Formula & Space group & Case & Functional & Remark & Magnetization M [Bohr magnetons per atom] \\
\hline
CsGdHgSe3 & Cmcm & - & r2SCAN+rVV10 & in its own antiferromagnetic order & 0.00 \\
Ti$_2$FeCo & No. 123 & keeping the Ti$_2$FeIr lattice & mBEEF & doubtful & 0.26 \\
Ti2GaB2 & P-6m2 & - & DFT-PBEsol & - & 0.00 \\
YMgCuAs$_2$ & No. 156 & - & r2SCAN+rVV10 & - & 0.00 \\
MnNpSe3 & Cmcm & - & DFT (r2SCAN) & - & 1.60 \\
Y8Cu & P-62m & - & DFT (r2SCAN) & - & 0.00 \\
PtAu4 & I4/mmm & - & DFT (r2SCAN) & - & 0.00 \\
CsAl(PO4)F & P3 & - & HSEsol & - & 0.00 \\
WV2C3 & Amm2 & - & r2SCAN+rVV10 & - & 0.23 \\
VCrCoPt & No. 47 & - & DFT (r2SCAN) & - & 0.68 \\
tungsten trioxide & No. 198 & - & r2SCAN+U & - & 0.00 \\
TiWC$_2$ & No. 123 & - & DFT (r2SCAN) & - & 0.00 \\
Pt$_7$Ni$_5$ & No. 25 & biaxial ε$_∥$ = -2%, (010) plane & DFT-PBEsol & - & 0.41 \\
Cu$_2$Fe$_3$CrO$_8$ & No. 17 & - & DFT (r2SCAN) & - & 0.00 \\
RbK2NbSe4 & I-42m & - & HSEsol & - & 0.00 \\
MnPtCu2 & P4/mmm & at 5 GPa & DFT (LDA) & - & 1.10 \\